At the DFT-r2SCAN level, LaScMgPt2 (I-4m2) shows an E_hull of 52 meV atom⁻¹, an E_coh of 5.26 eV/atom, a total density of states (TDOS) at EF of 0.73 per eV per atom, an unrenormalised electronic heat capacity coefficient of 8.65 mJ/(mol K²), a calculated density of 9.06 g/cc and a formation enthalpy with spin-orbit coupling of -1.038 eV/atom. According to DFT-r2SCAN, In₃MgCa₃ (C2/m, #12) has an E_hull of 49 meV atom⁻¹, an E_coh of 2.63 eV/atom, a total density of states (TDOS) at EF of 0.64 per eV per atom, an unrenormalised electronic heat capacity coefficient of 10.57 mJ/(mol K²) and a calculated density of 3.89 g/cc. At the DFT-r2SCAN level, Mg3Rh3CuZn2 (P-62m) shows an E_hull of 78 meV atom⁻¹, an E_coh of 3.49 eV/atom, a total density of states (TDOS) at EF of 0.31 per eV per atom, an unrenormalised electronic heat capacity coefficient of 6.66 mJ/(mol K²) and a calculated density of 7.38 g/cc. At the DFT-r2SCAN level, Ba3ScZr2O9 (P-3m1) shows an E_hull of 33 meV atom⁻¹, an E_coh of 6.55 eV/atom, a total density of states (TDOS) at EF of 0.36 per eV per atom, an unrenormalised electronic heat capacity coefficient of 12.6 mJ/(mol K²) and a calculated density of 5.85 g/cc. According to DFT-r2SCAN, AuCuCaSi₂ (I4̄m2, #119) has an E_hull of 1 meV atom⁻¹, an E_coh of 4.22 eV/atom, a total density of states (TDOS) at EF of 0.26 per eV per atom, an unrenormalised electronic heat capacity coefficient of 3.10 mJ/(mol K²), a calculated density of 6.79 g/cc and a formation enthalpy with spin-orbit coupling of -0.492 eV/atom. At the DFT-r2SCAN level, Zn₂Co₂Mo (Cmmm, #65) shows an E_hull of 127 meV atom⁻¹, an E_coh of 3.52 eV/atom, a total density of states (TDOS) at EF of 0.49 per eV per atom, an unrenormalised electronic heat capacity coefficient of 5.80 mJ/(mol K²) and a calculated density of 8.57 g/cc. According to DFT-r2SCAN, GaNi₂Sc₆ (Immm, #71) has an E_hull of 3 meV atom⁻¹, an E_coh of 4.45 eV/atom, a total density of states (TDOS) at EF of 0.81 per eV per atom, an unrenormalised electronic heat capacity coefficient of 17.10 mJ/(mol K²) and a calculated density of 4.30 g/cc. At the DFT-r2SCAN level, ZnCu₃Hf (P2₁/m, #11) shows an E_hull of 44 meV atom⁻¹, an E_coh of 4.05 eV/atom, a total density of states (TDOS) at EF of 0.42 per eV per atom, an unrenormalised electronic heat capacity coefficient of 4.95 mJ/(mol K²), a calculated density of 10.34 g/cc and a formation enthalpy with spin-orbit coupling of -0.143 eV/atom. According to DFT-r2SCAN, Co₂Y₂GeSiC (Cm, #8) has an E_hull of 25 meV atom⁻¹, an E_coh of 5.49 eV/atom, a total density of states (TDOS) at EF of 0.49 per eV per atom, an unrenormalised electronic heat capacity coefficient of 8.12 mJ/(mol K²) and a calculated density of 6.19 g/cc. At the DFT-r2SCAN level, ZnCu₄Ir (Cmmm, #65) shows an E_hull of 44 meV atom⁻¹, an E_coh of 4.06 eV/atom, a total density of states (TDOS) at EF of 0.37 per eV per atom, an unrenormalised electronic heat capacity coefficient of 5.28 mJ/(mol K²), a calculated density of 11.55 g/cc and a formation enthalpy with spin-orbit coupling of -0.033 eV/atom. At the r2SCAN+U+rVV10 level, Cs3Cu2MnCl8 (P21/m) shows an E_hull of 42 meV atom⁻¹, a total density of states (TDOS) at EF of 0.31 per eV per atom, an unrenormalised electronic heat capacity coefficient of 10.2 mJ/(mol K²) and a calculated density of 3.55 g/cc. According to DFT-r2SCAN, Zn₂Rh₅Zr (I4/mmm, #139) has an E_hull of 22 meV atom⁻¹, an E_coh of 5.05 eV/atom, a total density of states (TDOS) at EF of 0.48 per eV per atom, an unrenormalised electronic heat capacity coefficient of 8.96 mJ/(mol K²) and a calculated density of 10.7 g/cc. According to DFT-r2SCAN, ZnFeV (P3m1, #156) has an E_hull of 94 meV atom⁻¹, an E_coh of 3.63 eV/atom, a total density of states (TDOS) at EF of 0.53 per eV per atom, an unrenormalised electronic heat capacity coefficient of 3.72 mJ/(mol K²) and a calculated density of 7.50 g/cc. According to DFT-r2SCAN, Co₂NbB (P2₁/c, #14) has an E_hull of 47 meV atom⁻¹, an E_coh of 5.90 eV/atom, a total density of states (TDOS) at EF of 0.45 per eV per atom, an unrenormalised electronic heat capacity coefficient of 4.24 mJ/(mol K²) and a calculated density of 8.54 g/cc. At the DFT-r2SCAN level, Sn₂P (Cmcm, #63) shows an E_hull of 105 meV atom⁻¹, an E_coh of 3.23 eV/atom, a total density of states (TDOS) at EF of 0.31 per eV per atom, an unrenormalised electronic heat capacity coefficient of 2.16 mJ/(mol K²), a calculated density of 6.13 g/cc and a formation enthalpy with spin-orbit coupling of 0.076 eV/atom. At the DFT-r2SCAN level, Ir₂Ti₂Y (I4/mmm, #139) shows an E_hull of 0.0 meV atom⁻¹, an E_coh of 6.45 eV/atom, a total density of states (TDOS) at EF of 0.93 per eV per atom, an unrenormalised electronic heat capacity coefficient of 10.95 mJ/(mol K²), a calculated density of 9.85 g/cc and a formation enthalpy with spin-orbit coupling of -0.908 eV/atom. According to r2SCAN+rVV10, AgCuF5 (Cmcm) has an E_hull of 55 meV atom⁻¹, an E_coh of 3.17 eV/atom, a total density of states (TDOS) at EF of 0.12 per eV per atom, an unrenormalised electronic heat capacity coefficient of 2.03 mJ/(mol K²) and a calculated density of 4.37 g/cc. According to r2SCAN+U, Ta₂TiBa₃O₉ (P1̄, #2) has an E_hull of 3 meV atom⁻¹, a total density of states (TDOS) at EF of 0.04 per eV per atom, an unrenormalised electronic heat capacity coefficient of 1.2 mJ/(mol K²), a calculated density of 7.74 g/cc and a formation enthalpy with spin-orbit coupling of -3.349 eV/atom. At the DFT-r2SCAN level, Pd₅ZrSc₄ (P4/mmm, #123) shows an E_hull of 23 meV atom⁻¹, an E_coh of 5.07 eV/atom, a total density of states (TDOS) at EF of 0.66 per eV per atom, an unrenormalised electronic heat capacity coefficient of 15.5 mJ/(mol K²) and a calculated density of 7.41 g/cc. At the DFT-r2SCAN level, ordered CuTe₀.₇₅S₀.₂₅ (Pmn2₁, #31) shows an E_hull of 41 meV atom⁻¹, an E_coh of 3.27 eV/atom, a total density of states (TDOS) at EF of 0.69 per eV per atom, an unrenormalised electronic heat capacity coefficient of 3.26 mJ/(mol K²), a calculated density of 6.13 g/cc and a formation enthalpy with spin-orbit coupling of -0.100 eV/atom. At the r2SCAN+rVV10 level, TiSbSe₃ (Pnma, #62) shows an E_hull of 45 meV atom⁻¹, an E_coh of 4.00 eV/atom, a total density of states (TDOS) at EF of 0.12 per eV per atom, an unrenormalised electronic heat capacity coefficient of 1.35 mJ/(mol K²), a calculated density of 5.52 g/cc and a formation enthalpy with spin-orbit coupling of -0.830 eV/atom. According to DFT-r2SCAN, Al₁₃Mg₇ (P3̄m1, #164) has an E_hull of 35 meV atom⁻¹, an E_coh of 2.91 eV/atom, a total density of states (TDOS) at EF of 0.31 per eV per atom, an unrenormalised electronic heat capacity coefficient of 14.8 mJ/(mol K²) and a calculated density of 2.29 g/cc. At the r2SCAN+rVV10 level, BiSn₄Sb (Pmmm, #47) shows an E_hull of 115 meV atom⁻¹, an E_coh of 3.09 eV/atom, a total density of states (TDOS) at EF of 0.50 per eV per atom, an unrenormalised electronic heat capacity coefficient of 7.14 mJ/(mol K²), a calculated density of 7.83 g/cc and a formation enthalpy with spin-orbit coupling of 0.117 eV/atom. According to DFT-r2SCAN, Zn3Ga12Al (P-1) has an E_hull of 104 meV atom⁻¹, an E_coh of 2.53 eV/atom, a total density of states (TDOS) at EF of 0.30 per eV per atom, an unrenormalised electronic heat capacity coefficient of 11.2 mJ/(mol K²) and a calculated density of 6.29 g/cc.